PET-OMat-S (machine-learned potential) run on C2 Cs1 Pt1 Rb1 (space group P3m1, trigonal) finished: unit cell volume = 143.2 Å³, number of formula units Z = 1
DFT-r2SCAN run on K1 Lu1 O2 (space group R3m, rhombohedral) finished: unit cell volume (hexagonal axes) = 185.0 Å³, number of atoms in the cell = 12
r²SCAN+rVV10 run on Ba2 Ce1 Cu2 Te5 (space group C2/m, monoclinic) finished: unit cell volume (20 atoms) = 625.6 Å³
DFT (LDA) run on Cd4 Mg2 S3 Se3 (space group P3m1, trigonal) finished: unit cell volume = 304.4 Å³, number of formula units Z = 1
DFT-PBE run on Ge2 Hf1 Si2 Ti3 (space group Pm, monoclinic) finished: unit cell volume = 130.4 Å³, number of formula units Z = 1
r²SCAN+rVV10 run on niobium(IV) oxychloride (space group C2, monoclinic) finished: unit cell volume = 322.1 Å³, number of atoms in the cell = 16
DFT-r2SCAN run on Fe3N (space group C2221) finished: unit cell volume = 167.5 Å³, number of formula units Z = 4
vdW-DF-cx run on baddeleyite-type titanium(IV) oxide (space group P21/c, monoclinic) finished: unit cell volume = 115.3 Å³, number of atoms in the cell = 12
DFT-r2SCAN run on Ba1 Sr15 (space group P4/mmm, tetragonal) finished: unit cell volume = 926.4 Å³, number of formula units Z = 1, volume per atom = 57.90 Å³
DFT-PBE run on Li1 Pd3 (space group Pm-3m, cubic) finished: unit cell volume = 58.38 Å³, number of formula units Z = 1
DFT-r2SCAN run on Cu2 S2 Se2 Sn1 Zn1 (space group Cmm2, orthorhombic) finished: unit cell volume (Z = 2) = 342.3 Å³
DFT-PBEsol run on Cu1 Ta2 W1 (space group Fm-3m, cubic) finished: unit cell volume = 253.2 Å³, number of formula units Z = 4